First-principles data

[r2SCAN+U] YTixAl1−xO3 (x = 0.5) (space group Pnma, #62), configurationally random alloy: ΔH_mix = 17.2 meV atom⁻¹, regular-solution coefficient of the mixing energy = 0.345 eV per shared site, net spin magnetic moment per atom = 0.10 Bohr magnetons per atom, mass per unit volume = 5.29 g/cm³, excess volume over the linear Vegard interpolation between end members = 0.5 %
[r2SCAN meta-GGA] Sr4Ir0.5Rh0.5O6 (space group R-3c, #167), configurationally random alloy: ΔH_mix = -6.4 meV atom⁻¹, regular-solution coefficient of the mixing energy = -0.282 eV per shared site, net spin magnetic moment per atom = 0.09 Bohr magnetons per atom, mass per unit volume = 6.07 g/cm³, excess volume over the linear Vegard interpolation between end members = 0.1 %
[r2SCAN+U] CaVxZr1−xO3 (x = 0.375) (space group Pnma, #62), configurationally random alloy: ΔH_mix = 23.6 meV atom⁻¹, regular-solution coefficient of the mixing energy = 0.505 eV per shared site, mass per unit volume = 4.48 g/cm³, excess volume over the linear Vegard interpolation between end members = 0.9 %
[r2SCAN meta-GGA] Hf0.733Mg0.267Rh (space group Pm-3m), random alloy (remark: The cell didn't keep the structure that is given, since it was strained by 5%, so its values are those of a distorted form): ΔH_mix = -124.4 meV atom⁻¹, regular-solution coefficient of the mixing energy = -1.272 eV per shared site, mass per unit volume = 11.96 g/cm³, excess volume over the linear Vegard interpolation between end members = 1.2 %
[r2SCAN+rVV10] Te0.867S0.133 (space group P3121), random alloy: ΔH_mix = 19.7 meV atom⁻¹, regular-solution coefficient of the mixing energy = 0.170 eV per shared site, mass per unit volume = 5.79 g/cm³, excess volume over the linear Vegard interpolation between end members = 0.0 %
[r2SCAN+U] Sr2Cr0.75Al0.25TaO6 (space group Fm-3m, #225), configurationally random alloy (remark: The cell didn't keep the structure that is given, since the atoms of one kind of site moved 0.18 Å together, so its values are those of a distorted form): ΔH_mix = -0.3 meV atom⁻¹, regular-solution coefficient of the mixing energy = -0.016 eV per shared site, mass per unit volume = 6.80 g/cm³, excess volume over the linear Vegard interpolation between end members = -0.2 %
[r2SCAN+rVV10] GaTe1−xSex (x = 0.364) (space group P6_3/mmc, #194), configurationally random alloy: ΔH_mix = 13.2 meV atom⁻¹, regular-solution coefficient of the mixing energy = 0.114 eV per shared site, mass per unit volume = 5.24 g/cm³, excess volume over the linear Vegard interpolation between end members = 0.9 %
[r2SCAN meta-GGA] La1.5Bi0.5Sn2O7 (space group Fd-3m), random alloy: ΔH_mix = -5.9 meV atom⁻¹, regular-solution coefficient of the mixing energy = -0.172 eV per shared site, mass per unit volume = 7.14 g/cm³, excess volume over the linear Vegard interpolation between end members = 0.5 %
[r2SCAN meta-GGA] Ca0.369Sr0.631O (space group Fm-3m), random alloy: ΔH_mix = 29.1 meV atom⁻¹, regular-solution coefficient of the mixing energy = 0.250 eV per shared site, mass per unit volume = 4.49 g/cm³, excess volume over the linear Vegard interpolation between end members = 0.4 %
[r2SCAN+rVV10] CuxAg1−xAlTe2 (x = 0.375) (space group I-42d, #122), configurationally random alloy: ΔH_mix = 5.5 meV atom⁻¹, regular-solution coefficient of the mixing energy = 0.095 eV per shared site, mass per unit volume = 5.35 g/cm³, excess volume over the linear Vegard interpolation between end members = -0.1 %
[r2SCAN+rVV10] Cu0.65Ag0.35GaTe2 (space group I-42d), random alloy: ΔH_mix = 6.0 meV atom⁻¹, regular-solution coefficient of the mixing energy = 0.106 eV per shared site, mass per unit volume = 5.99 g/cm³, excess volume over the linear Vegard interpolation between end members = 0.0 %
[r2SCAN meta-GGA] (InxLa1−x)2O3 (x = 0.375) (space group Ia-3, #206), configurationally random alloy (remark: The cell didn't keep the structure that is given, since its atoms moved up to 0.9 Å from their sites, so its values are those of a distorted form): ΔH_mix = 79.3 meV atom⁻¹, regular-solution coefficient of the mixing energy = 0.845 eV per shared site, mass per unit volume = 6.28 g/cm³, excess volume over the linear Vegard interpolation between end members = 0.0 %
[r2SCAN meta-GGA] LuNbxTa1−xO4 (x = 0.1) (space group C2/c, #15), configurationally random alloy: ΔH_mix = 0.1 meV atom⁻¹, regular-solution coefficient of the mixing energy = 0.006 eV per shared site, mass per unit volume = 9.61 g/cm³, excess volume over the linear Vegard interpolation between end members = 0.0 %
[r2SCAN meta-GGA] AlxSc1−xF3 (x = 0.25) (space group R-3c, #167), configurationally random alloy: ΔH_mix = 12.1 meV atom⁻¹, regular-solution coefficient of the mixing energy = 0.258 eV per shared site, mass per unit volume = 2.93 g/cm³, excess volume over the linear Vegard interpolation between end members = -5.2 %
[r2SCAN meta-GGA] ZrxRu1−xO2 (x = 0.75) (space group P2_1/c, #14), configurationally random alloy: ΔH_mix = 79.6 meV atom⁻¹, regular-solution coefficient of the mixing energy = 1.274 eV per shared site, mass per unit volume = 6.01 g/cm³
[r2SCAN+U] VxCr1−xO2 (x = 0.25) (space group Pmma, #51), configurationally random alloy (remark: The cell didn't keep the structure that is given, since the atoms of one kind of site moved 0.10 Å together, so its values are those of a distorted form): ΔH_mix = -21.7 meV atom⁻¹, regular-solution coefficient of the mixing energy = -0.347 eV per shared site, net spin magnetic moment per atom = 0.58 Bohr magnetons per atom, mass per unit volume = 4.81 g/cm³, excess volume over the linear Vegard interpolation between end members = 0.6 %